Formula, Symmetry, Case, Theory, Remark, Defect formation energy with E_F halfway between the VBM and CBM [eV]
GaInZnO4, "R3m, rhombohedral", "Rh on the In site (RhIn), in the growth that favours it most", r2SCAN with HSE06 band edges, -, 0.15
BaMg3C4O12, "R32, rhombohedral", "Mg vacancy (VMg), in the growth that favours it most", r2SCAN with HSE06 band edges, further charges may be stable, -0.36